* TiCu5Zn6 [Immm, No. 71]: DFT (r2SCAN) n(Ti 3d) per atom summed over filled states 3.3, barycentre of the filled part of the Ti 3d band referenced to the Fermi energy -1.73 eV, n(Cu 3d) per atom summed over filled states 9.8, barycentre of the filled part of the Cu 3d band referenced to the Fermi energy -3.53 eV, n(Zn 3d) per atom summed over filled states 10, barycentre of the filled part of the Zn 3d band referenced to the Fermi energy -7.78 eV
* RhBi2 [P-1]: r2SCAN+SOC (remark: The undoped crystal's own electrons and holes change the coefficient by 10 μV/K or more up to 10²¹ per cm³ at 300 K, up to 10²¹ at 600 K and up to 10²¹ at 900 K, and the second set's often at heavier doping and lower temperature too. Those values hang on the overlap, and on giving electrons and holes the same relaxation time. HSE06 gives these bands no gap) intrinsic S at T = 300 K along the principal axis with the smallest σ 20 uV/K, intrinsic S at T = 600 K along the principal axis with the smallest σ 15 uV/K, intrinsic S at T = 900 K along the principal axis with the smallest σ 1 uV/K
* glassy ZrO2-BaO-TiO2 (molar ratio 51:28:21): r2SCAN+rVV10 (remark: a learned potential made the glass; this method failed its lab check; its conductivities tend to be low) thermal conductivity (Allen-Feldman, 100 K) 0.372 W m-1 K-1, thermal conductivity (Allen-Feldman, 150 K) 0.511 W m-1 K-1, thermal conductivity (Allen-Feldman, 200 K) 0.612 W m-1 K-1, thermal conductivity (Allen-Feldman, 250 K) 0.683 W m-1 K-1, thermal conductivity (Allen-Feldman, 400 K) 0.797 W m-1 K-1, thermal conductivity (Allen-Feldman, 500 K) 0.831 W m-1 K-1
* bixbyite indium(III) oxide [Ia-3, No. 206], complex of the H interstitial and C substituting for O: hybrid DFT (HSE06) (remark: shallow levels aren't counted) lowest charge at which the defect is stable -1 e
* foordite (tin niobate): DFT (r2SCAN) stiffness coefficient c46 8.1 GPa
* Li2Mn2GeO5 [Pnma, No. 62]: DFT (r2SCAN) average volume per atom 11 Å3/atom
* molybdenum diphosphide [C2/m, No. 12]: hybrid DFT (HSE06) lowest ω_opt(Γ) (< 0 if imaginary) 193.8 cm⁻¹
* TiV2P [Cmcm, No. 63]: DFT (r2SCAN) absorption cross section per unit volume of a small sphere in water from 400 to 700 nm 11 μm²/μm³, absorption cross section per unit volume of a small sphere in water from 700 to 1350 nm 4.2 μm²/μm³
* Ca2ZnN [Cmcm, No. 63]: DFT (r2SCAN) transport spin polarization (negative if minority spins dominate) 0.00 %, lowest Drude plasma frequency in any crystal direction 0.58 eV, largest plasma energy ħω_p along any direction 4.26 eV, product of bulk resistivity and electron mean free path 26.4 10⁻¹⁶ Ω m², resistivity–mean free path product along the most favorable axis 17.8 10⁻¹⁶ Ω m², resistivity scaling figure of merit ρ0 × λ (worst axis) 430.1 10⁻¹⁶ Ω m²
* Tl3La2AcS6 [C2/m]: r2SCAN+rVV10 n(Ac 6d) per atom summed over filled states 1.8, n(Ac 5f) per atom summed over filled states 0.5, barycentre of the filled part of the Ac 5f band referenced to the valence band edge Ev -3.11 eV, n(S 3p) per atom summed over filled states 4.7, barycentre of the filled part of the S 3p band referenced to the valence band edge Ev -1.98 eV
* Mg4ZrTiO8 [P-1]: DFT (PBEsol) formation energy per atom -3.0 eV atom⁻¹
* 3R-ZrCl2 [R3m]: r2SCAN+rVV10 and r2SCAN main Raman peak position 258 cm⁻¹, area % of the strongest Raman peak 61, scattering efficiency of the strongest Raman line 3300 ×10⁻⁹ per cm per sr, Raman scattering efficiency integrated over the whole spectrum 5400 ×10⁻⁹ per cm per sr, average electronic dielectric constant 8.85
* fluorite-type nickel disilicide, Hf substituting for Ni, 1 of 8 replaced: r2SCAN+rVV10 ΔE_sub 3.0 eV
* Y3Zn2Ga [P4/mmm, No. 123]: DFT (r2SCAN) mean atoms-in-molecules (AIM) basin volume for Y 17.5 Å3, mean atoms-in-molecules (AIM) basin volume for Zn 27.2 Å3, mean atoms-in-molecules (AIM) basin volume for Ga 29.3 Å3
* Cu10ZnFe4Sn5S20 [I-42m, No. 121]: DFT (r2SCAN) effective hole mass parallel to the ab plane 1.1 m_0
* rutile-type zirconium dioxide, at 8 GPa: rigid-ion Morse (force field) lowest ω_opt(Γ) (< 0 if imaginary) 109.4 cm⁻¹